Simulation summary

According to DD-RSH-CAM, InGa2Al3P6 (P3m1) has a calculated smallest direct gap of 2.127 eV.